Computed values

According to DFT-r2SCAN, Hf<sub>6</sub>C<sub>5</sub>O in C2/m, no. 12 (remark: metallic, and in good metals electrons carry most of the heat) has a bulk over shear modulus of 1.27, a longitudinal sound speed of 6.23 km/s, a transverse sound speed of 3.86 km/s, a mean sound speed of 4.26 km/s, a Debye temperature of 548 K and a minimum lattice thermal conductivity of 1.5 W/(m K). According to HISS, GaIn<sub>3</sub>AlN<sub>5</sub> in R3m, no. 160 ([11-20] axis strained uniaxially by -1.5%) has a calculated smallest direct gap of 1.812 eV. At the DFT-r2SCAN level, Li<sub>4</sub>Si<sub>2</sub>H in Cmmm, no. 65 shows an electrons per atom (filled shells, Si 3p) of 3.4, a band centre from the Fermi level (filled shells, Si 3p) of -2.94 eV, an electrons per atom (filled shells, H 1s) of 1.6 and a band centre from the Fermi level (filled shells, H 1s) of -5.05 eV. At the DFT-r2SCAN level, the (0001) surface of Zr17N18 in R-3m (remark: on (0001), with the saddle 0.23 eV below the gas) shows a barrier to splitting gaseous H2O in r2SCAN of 0.00 eV. According to DFT-HSE06, Rb<sub>2</sub>LiFeAs<sub>2</sub> in Ibam, no. 72 has a calculated band gap of 1.54 eV. At the DFT-r2SCAN level, SrIrPdGe2 in I-4m2 shows a colour CIELAB (L*) of 71, a colour CIELAB (a*) of 7, a colour CIELAB (b*) of 4 and a colour CIELAB (C*) of 8. According to r²SCAN+rVV10, C<sub>22</sub>H<sub>16</sub>N<sub>2</sub> in P-1, no. 2 has an energy above hull of 296 meV/atom, a cohesive energy of 5.27 eV/atom and a density of 1.30 g/cm³. At the DFT-r2SCAN level, Ba<sub>2</sub>CaRuO<sub>6</sub> in Fm-3m, no. 225 shows an interband ε2 (0.5 eV) of 1.3, an interband ε2 (0.75 eV) of 0.17, an interband ε2 (1 eV) of 0.15, an interband ε2 (1.25 eV) of 0.47, an interband ε2 (1.5 eV) of 0.88 and an interband ε2 (2 eV) of 4.3. At the DFT-r2SCAN level, TeO<sub>2</sub> in Ima2, no. 46 (remark: signs depend on the cell's orientation) shows an ions' part of the Pockels coefficient (r51) of 3.08 pm/V, an ions' part of the Pockels coefficient (r33) of 2.15 pm/V, an ions' part of the Pockels coefficient (r23) of -1.27 pm/V, an ions' part of the Pockels coefficient (r13) of -0.30 pm/V and an ions' part of the Pockels coefficient (r42) of -0.23 pm/V. At the PET-OMat-S (machine-learned potential) level, HfTaW<sub>2</sub>Si<sub>2</sub> in Fmm2, no. 42 shows an energy of formation of -0.36 eV/atom. At the r²SCAN+rVV10 level, the (110) surface of MgS in F-43m shows a surface energy of 0.77 J/m2. According to DFT-r2SCAN, Sc4AsSe3 in Cmmm has a lowest optical phonon at the zone centre (negative if imaginary) of 89.40 cm⁻¹. According to a learned potential (on structures that it relaxed and DFT didn't), pyrochlore Lu<sub>2</sub>Sn<sub>2</sub>O<sub>7</sub> (ion: O, by: vacancy, directions: 3) has a migration barrier for O by vacancies in all three directions, by a learned potential of 0.87 eV. At the DFT-r2SCAN level, double perovskite Ca<sub>2</sub>CoTeO<sub>6</sub> (spin polarization neglected) shows a volume of 11.4 Å³/atom. At the DFT-r2SCAN level, RhIrTaO<sub>6</sub> in P4<sub>2</sub>nm, no. 102 shows a cohesive energy with spin-orbit coupling of 5.77 eV/atom. At the DFT-r2SCAN level, MgPt2Si2 in C2/m shows an interband ε2 (0.5 eV) of 17, an interband ε2 (0.75 eV) of 14, an interband ε2 (1 eV) of 17, an interband ε2 (1.25 eV) of 19, an interband ε2 (1.5 eV) of 19 and an interband ε2 (2 eV) of 15.